Simulation summary

At the DFT-r2SCAN level, CrTiVS₄ (space group Cm, monoclinic) shows an E above hull of 32 meV/atom, a cohesive energy of 4.85 eV/atom and a density of 3.88 g/cm³.
At the r²SCAN+rVV10 level, Ag₂Ga₁₂Te₁₉ (space group P1, triclinic) shows an E above hull of 62 meV/atom, a cohesive energy of 3.04 eV/atom, a density of 5.33 g/cm³ and a ΔH_f (incl. SOC) of -0.294 eV/atom.
At the r²SCAN+rVV10 level, Pa(HPO₃)₂ (space group P3̄m1, trigonal) shows an E above hull of 0.0 meV/atom, a cohesive energy of 5.58 eV/atom, a density of 4.31 g/cm³ and a ΔH_f (incl. SOC) of -2.330 eV/atom.
At the r²SCAN+U level, Fe-langasite Ba₃Fe₃NbSi₂O₁₄ shows an E above hull of 3 meV/atom and a density of 4.73 g/cm³.
At the DFT-r2SCAN level, Zr₂Pd₂InSb (space group I4̄2d, tetragonal) shows an E above hull of 0.0 meV/atom, a cohesive energy of 4.92 eV/atom, a density of 8.16 g/cm³ and a ΔH_f (incl. SOC) of -0.829 eV/atom.
At the r²SCAN+U level, EuFe₄Cm₃O₁₂ (space group Pm, monoclinic) shows an E above hull of 0.0 meV/atom, a density of 9.21 g/cm³, a M_tot of 13 μB per formula unit and a ΔH_f (incl. SOC) of -2.659 eV/atom.
According to r²SCAN+rVV10, Sr₂ZnSbAs (space group P2₁/m, monoclinic) has an E above hull of 41 meV/atom, a cohesive energy of 3.33 eV/atom, a density of 4.74 g/cm³ and a ΔH_f (incl. SOC) of -1.047 eV/atom.
According to DFT-r2SCAN, KBrF₂ (space group R3̄m, rhombohedral) has an E above hull of 0.0 meV/atom, a cohesive energy of 2.86 eV/atom and a density of 2.73 g/cm³.